Calculated properties

At the r2SCAN+rVV10 with HSE06 band edges level, N_S in Tl₃Cu₃Ta₂S₈ (#5) (site 4c at 0.17 1.0 0.93, in the growth that favours it most) (remark: further charges may be stable) shows a defect formation enthalpy with the Fermi energy at midgap of 1.89 eV.

At the r2SCAN+rVV10 with HSE06 band edges level, Va_Ca in BaCa₅Te₆ (#12) (site 4g at 0 0.33 0, in the growth that favours it most) shows a defect formation enthalpy with the Fermi energy at midgap of 0.77 eV.

According to r2SCAN with HSE06 band edges, C on Ge's site in antifluorite Mg2Ge (Fm-3m) (in the growth that favours it most) has a defect formation enthalpy with the Fermi energy at midgap of 1.71 eV.

At the r2SCAN with HSE06 band edges level, Ga_Cd in CdGaPS (#160) (in the growth that favours it most) shows a defect formation enthalpy with the Fermi energy at midgap of -0.15 eV.